Computed values

Compound & Symmetry & System & Functional & Result \\
\hline
SnNiGe & F$\bar{4}$3m & - & r2SCAN & ε$_{1}$ at 633 nm -3.1; ε$_{2}$ at 633 nm 42 \\
C$_{10}$H$_{13}$Cl$_{2}$N$_{3}$O$_{4}$ & P$\bar{1}$ & - & r2SCAN+rVV10 & density-of-states mass of conduction electrons 5.7 m_0; conduction band effective density of states N$_{c}$ at 300 K 3.4e+20 cm⁻³; energy offset of the second conduction band from the first 0.07 eV; hole eff. mass 9.3 m_0; m$_{h}$* (DOS) 10 m_0; N$_{v}$ at 300 K 8e+20 cm⁻³ \\
Li6O(AsO4)Br & F-43m & - & r2SCAN shifted to the HSE06 gap & refractive index n (λ → ∞) 1.69; ε$_{∞}$ 2.84; RI at 589 nm 1.71; Abbe number V$_{d}$ 49; direct optical absorption onset E$_{onset}$ at 1 μm⁻¹ 5.67 eV; calculated onset energy in excess of the band gap E$_{g}$ 0.03 eV \\
sodium hexafluoroiridate(IV) & P4$_{2}$/mnm & - & r2SCAN & hole effective mass m$_{h}$* in the (001) plane 8.8 m_0 \\
Ga$_{9}$Co$_{4}$La$_{11}$ & Cmmm & - & r2SCAN & DOS(E$_{F}$) 0.66 per eV per atom \\
CuAuS4 & P2/c & at 300 K & r2SCAN & cutoff frequency for 50% of the phonon heat transport 40 1/cm; cutoff frequency for 90% of the phonon heat transport 75 1/cm \\
Ba$_{2}$O$_{2}$F$_{2}$ & C2/m & - & r2SCAN & total (electronic + ionic) dielectric constant 9 \\
PbSiC2 & Pna21 & - & HSE06 & calculated E$_{g}$ 2.4 eV \\
UNaCs$_{2}$Br$_{6}$ & Fm$\bar{3}$m & - & HSE06 & largest unsigned sphere-projected magnetic moment among uranium sites 2.77 μB \\
NaCl-type cadmium sulphide & - & - & r2SCAN & hole effective mass in the Fröhlich model 0.72 m_0; Fröhlich-model mass m* of conduction electrons 0.24 m_0 \\
NaCdBF$_{6}$ & C2 & - & r2SCAN & energy offset between the first and second valence bands 0.66 eV \\
C$_{16}$H$_{8}$Cl$_{2}$N$_{6}$NiO$_{4}$ & P$\bar{1}$ & - & r2SCAN+rVV10 & hole effective mass at 4 degrees from the crystallographic a direction 4.7 m_0; hole effective mass at 4° from the normal to the ac plane 31 m_0 \\